According to r²SCAN, Sr2CdP2 [P3m1, No. 156] has a volume of the conventional unit cell of 144.8 Å³ and a number of formula units Z of 1.